Calculated properties

Compound & Symmetry & Functional & Result \\
\hline
Cm2SnI2 & P-3m1 & r2SCAN+rVV10 & unit cell volume (5 atoms) 184.6 Å³ \\
Hf$_{2}$LuCs$_{3}$Ge$_{3}$TeO$_{16}$ & Cm & r2SCANh & volume of the conventional unit cell (Z = 2) 1104 Å³ \\
sodium platinum selenide (NaPt$_{2}$Se$_{3}$) & P$\bar{3}$m1 & DFT (r2SCAN) & unit-cell volume (Z = 2) 275.9 Å³; volume per atom 22.99 Å³ \\
strontium aluminum iridium sulfide (Sr$_{2}$AlIrS$_{5}$) & P2$_{1}$/c & DFT (r2SCAN) & unit cell volume 865.8 Å³; number of formula units Z 4 \\
cesium aluminum selenide (CsAlSe$_{3}$) & Cc & PET-OMAD-S (machine-learned potential) & volume of the conventional unit cell 640.4 Å³; number of formula units Z 4 \\
AgAu$_{2}$Zn$_{4}$ intermetallic & R$\bar{3}$m & DFT (r2SCAN) & cell volume V (hexagonal axes) 348.0 Å³; number of formula units Z 3 \\
B1 cadmium oxide & - & DFT (r2SCAN) & cell volume V 104.2 Å³; number of formula units Z 4 \\
NiRh$_{2}$ intermetallic & Immm & DFT (LDA) & volume of the conventional unit cell (6 atoms) 73.67 Å³ \\
Ge$_{2}$As$_{2}$Te$_{2}$Se$_{3}$ & P$\bar{3}$m1 & vdW-DF-cx & unit cell volume (9 atoms) 217.3 Å³ \\
Sc$_{17}$Cu$_{18}$SbO$_{36}$ & P$\bar{3}$m1 & r2SCANh & unit-cell volume (Z = 1) 923.8 Å³; volume per atom 12.83 Å³ \\
half-Heusler NiTiSb & - & optB88-vdW & cell volume (Z = 4) 210.1 Å³ \\
ordered In$_{0.5}$Al$_{0.5}$As$_{0.5}$Sb$_{0.5}$ & P3m1 & DFT-PBEsol & unit cell volume 114.7 Å³; number of atoms in the cell 4; volume per atom 28.68 Å³ \\
TlTaCl6 & R-3 & DFT-PBE & volume of the unit cell (hexagonal axes) 800.4 Å³; number of formula units Z 3 \\
ReBe22 & Fd-3m & DFT (r2SCAN) & volume of the conventional unit cell (184 atoms) 1514 Å³ \\
hcp copper & - & EAM (force field) & volume of the unit cell (2 atoms) 23.56 Å³ \\
SnPb$_{3}$S$_{2}$Te$_{2}$ & P4/mmm & DFT-PBEsol & unit cell volume (8 atoms) 235.5 Å³ \\